Computed values

Task: estimate the r2SCAN meta-GGA result for MnPdTiSe4 [Cm] (at 300 K).
Answer: cubic forces at classical thermal displacements percent of harmonic 22, four phonon percent of heat carrying phonons scattering 9 and tunnelling percent of conductivity 18

Q: What does r2SCAN meta-GGA give for manganese monogermanide [P6₃/mmc, hexagonal]?
A: The states at the Fermi level per eV per atom of its element (Mn 3d) is 0.23, the states at the Fermi level per eV per atom of its element (Ge 4s) is 0.038 and the states at the Fermi level per eV per atom of its element (Ge 4p) is 0.23.

Task: estimate the r²SCAN+rVV10 result for InPb3Bi [Cm].
Answer: shear modulus 9 GPa and Young's modulus 24 GPa

Q: What does r2SCAN meta-GGA give for BaFeF₄ [Cmc2₁, orthorhombic]?
A: The energy of formation is -3.3 eV per atom.